Computed values

[r²SCAN+D4] triclinic C11H17NS3 (P1, #1): unit cell volume (32 atoms) = 316.5 Å³
[r2SCAN meta-GGA] orthorhombic lithium tetrafluoroborate (Cmcm, #63): unit cell volume = 246.5 Å³, number of formula units Z = 4, volume per atom = 10.27 Å³
[BEEF-vdW] trirutile-type nickel tantalate: unit cell volume (18 atoms) = 210.6 Å³
[SevenNet-0 (machine-learned potential)] orthorhombic ordered Mg1.5Zn0.5OS (Pmm2, #25): unit cell volume (8 atoms) = 114.9 Å³
[r2SCAN meta-GGA] VPd2Pt (P4/mmm): unit cell volume (Z = 1) = 58.47 Å³, volume per atom = 14.62 Å³
[HSE06 hybrid DFT] VRuRhPt (Pmmm): unit cell volume (4 atoms) = 54.10 Å³, volume per atom = 13.53 Å³
[r²SCAN+rVV10] TaPt (P4/mmm): unit cell volume = 33.06 Å³, number of formula units Z = 1, volume per atom = 16.53 Å³
[MACE-MPA-0 (machine-learned potential)] Nb2Si3C5 (I-4m2): unit cell volume (Z = 2) = 237.5 Å³